r²SCAN gives HfIn2Zn (space group I-4m2, tetragonal) an atomic volume of 20.4 Å^3/atom. r²SCAN predicts that Ta2Ru5B2P (space group P4/mbm, tetragonal) has an atomic volume of 12.4 Å^3/atom.